DFT-r2SCAN gives Pd4PtCu5 (P4/mmm) a palladium 4d density of states at the Fermi energy per eV per palladium atom of 0.57, a platinum 5d density of states at the Fermi energy per eV per platinum atom of 1.10 and a copper 3d density of states at the Fermi energy per eV per copper atom of 0.51.
DFT-r2SCAN gives tetragonal Zr$_{2}$MoB$_{2}$ (P4/mbm) a zirconium 4d density of states at the Fermi energy per eV per zirconium atom of 0.43, a molybdenum 4d density of states at the Fermi energy per eV per molybdenum atom of 1.11 and a boron 2p density of states at the Fermi energy per eV per boron atom of 0.23.
DFT-r2SCAN gives Ni3PtSi4 (P21/m) a nickel 3d density of states at the Fermi energy per eV per nickel atom of 0.30, a platinum 5d density of states at the Fermi energy per eV per platinum atom of 0.16 and a silicon 3p density of states at the Fermi energy per eV per silicon atom of 0.19.
DFT-r2SCAN predicts that cubic Cr$_{3}$Al (Pm$\bar{3}$n) has a chromium 3d density of states at the Fermi energy per eV per chromium atom of 0.32 and an aluminum 3p density of states at the Fermi energy per eV per aluminum atom of 0.20.
DFT-r2SCAN predicts that orthorhombic Hf$_{2}$Ir$_{5}$Si$_{3}$ (Cmc2$_{1}$) has a hafnium 5d density of states at the Fermi energy per eV per hafnium atom of 0.33, an iridium 5d density of states at the Fermi energy per eV per iridium atom of 0.38 and a silicon 3p density of states at the Fermi energy per eV per silicon atom of 0.10.
DFT-r2SCAN predicts that Ag5AsO6 (C2/m) has a silver 4d density of states at the Fermi energy per eV per silver atom of 0.40, an arsenic 4s density of states at the Fermi energy per eV per arsenic atom of 0.003, an arsenic 4p density of states at the Fermi energy per eV per arsenic atom of 0.010 and an oxygen 2p density of states at the Fermi energy per eV per oxygen atom of 0.48.
DFT-r2SCAN gives tetragonal Fe$_{3}$Pt (I4/mmm) an iron 3d density of states at the Fermi energy per eV per iron atom of 0.47 and a platinum 5d density of states at the Fermi energy per eV per platinum atom of 0.20.
DFT-r2SCAN gives Pd6Au2Si (Amm2) a palladium 4d density of states at the Fermi energy per eV per palladium atom of 0.32, a gold 5d density of states at the Fermi energy per eV per gold atom of 0.12 and a silicon 3p density of states at the Fermi energy per eV per silicon atom of 0.24.
DFT-r2SCAN gives orthorhombic Sr$_{2}$Ir$_{2}$In (Immm) a strontium 4d density of states at the Fermi energy per eV per strontium atom of 0.19, an iridium 5d density of states at the Fermi energy per eV per iridium atom of 0.43, an indium 5s density of states at the Fermi energy per eV per indium atom of 0.015 and an indium 5p density of states at the Fermi energy per eV per indium atom of 0.29.
DFT-r2SCAN gives monoclinic Ta$_{2}$Pd$_{3}$Pt$_{2}$ (C2/m) a tantalum 5d density of states at the Fermi energy per eV per tantalum atom of 0.76, a palladium 4d density of states at the Fermi energy per eV per palladium atom of 0.19 and a platinum 5d density of states at the Fermi energy per eV per platinum atom of 0.21.
DFT-r2SCAN gives orthorhombic La$_{7}$AsN$_{5}$ (Cmcm) a lanthanum 5d density of states at the Fermi energy per eV per lanthanum atom of 0.42, a lanthanum 4f density of states at the Fermi energy per eV per lanthanum atom of 0.045, an arsenic 4s density of states at the Fermi energy per eV per arsenic atom of 0.004, an arsenic 4p density of states at the Fermi energy per eV per arsenic atom of 0.040 and a nitrogen 2p density of states at the Fermi energy per eV per nitrogen atom of 0.033.
DFT-r2SCAN predicts that tetragonal Ta$_{4}$Nb$_{3}$Sn (P4/mmm) has a tantalum 5d density of states at the Fermi energy per eV per tantalum atom of 0.96, a niobium 4d density of states at the Fermi energy per eV per niobium atom of 0.90, a tin 5s density of states at the Fermi energy per eV per tin atom of 0.074 and a tin 5p density of states at the Fermi energy per eV per tin atom of 0.21.
DFT-r2SCAN gives orthorhombic NiGa$_{3}$ (Pnma) a nickel 3d density of states at the Fermi energy per eV per nickel atom of 0.33, a gallium 4s density of states at the Fermi energy per eV per gallium atom of 0.065 and a gallium 4p density of states at the Fermi energy per eV per gallium atom of 0.18.
DFT-r2SCAN gives trigonal Y$_{7}$Ru$_{6}$Sn$_{23}$ (P$\bar{3}$m1) an yttrium 4d density of states at the Fermi energy per eV per yttrium atom of 0.39, a ruthenium 4d density of states at the Fermi energy per eV per ruthenium atom of 0.45, a tin 5s density of states at the Fermi energy per eV per tin atom of 0.034 and a tin 5p density of states at the Fermi energy per eV per tin atom of 0.31.
DFT-r2SCAN predicts that Y3Mg3CuGaAl (P-6) has an yttrium 4d density of states at the Fermi energy per eV per yttrium atom of 0.67, a copper 3d density of states at the Fermi energy per eV per copper atom of 0.038, a gallium 4s density of states at the Fermi energy per eV per gallium atom of 0.009, a gallium 4p density of states at the Fermi energy per eV per gallium atom of 0.30 and an aluminum 3p density of states at the Fermi energy per eV per aluminum atom of 0.44.
DFT-r2SCAN gives cubic Mg$_{3}$Ir$_{3}$Si$_{8}$ (F$\bar{4}$3m) an iridium 5d density of states at the Fermi energy per eV per iridium atom of 0.36 and a silicon 3p density of states at the Fermi energy per eV per silicon atom of 0.39.